MgTi₂Pd₉ intermetallic in P4/mmm by r²SCAN → hyperbolic window width 0.00 eV, average interband ε₂ between 800 and 2500 nm 28
CuGaSiSe₄ in I-4 by r²SCAN → per-axis rms displacement of Cu atoms from equilibrium at 298 K 0.126 Å, per-axis rms displacement of Ga atoms from equilibrium at 298 K 0.099 Å, per-axis rms displacement of Si atoms from equilibrium at 298 K 0.094 Å, per-axis rms displacement of Se atoms from equilibrium at 298 K 0.100 Å
KNbF₆ (potassium hexafluoroniobate) in Fm-3m by r²SCAN → lowest ω_opt(Γ) (< 0 if imaginary) -28.61 1/cm
LaLuCu₂O₂Se₂ in P4mm, -2% biaxial strain in the (100) plane by PBEsol+U → calculated electronic band gap 1.19 eV
scheelite-type lutetium orthovanadate by r²SCAN → K/G 2.47, longitudinal wave speed cL 6.00 km s⁻¹, shear-wave speed cs 3.08 km s⁻¹, average elastic wave velocity vm 3.45 km s⁻¹, T_Debye 457 K, minimum lattice thermal conductivity 1.3 W/(m K)
rhombohedral lanthanum oxyfluoride by HSE06 → calculated electronic band gap 5.85 eV
filled skutterudite CeFe₄P₁₂ in Im-3, Vac_Fe, in the growth that favours it most by r2SCAN with HSE06 band edges → formation energy (EF = Eg/2) 3.18 eV
Na₂Mg₂O₃ (sodium magnesium oxide) in P2₁/c by r²SCAN → volumetric mass density 2.63 g/cm³, formation energy with respect to competing phases 45 meV per atom, cohesive energy (E_coh) 4.25 eV atom⁻¹